First-principles data

| compound | space group | case | theory | remark | result |
|---|---|---|---|---|---|
| orthorhombic BaZn2Si2O7 | #63 | substitutional Li on the Zn site | r2SCAN with HSE06 band edges | further charges may be stable | photoluminescence linewidth at 300 K for recombination of a conduction-band electron with the defect in charge state 0 0.77 eV |
| B-type yttrium sesquioxide | - | substitutional La on the Y site, site 4i at 0.14 0 0.49 | r2SCAN with HSE06 band edges | - | photoluminescence linewidth at 300 K for recombination of a conduction-band electron with the defect in charge state +1 0.67 eV |